Computed values

DFT-r2SCAN predicts that ZrPdHg2 (P4/mmm) has a unit-cell volume of 79.41 Å³ and a number of atoms in the cell of 4.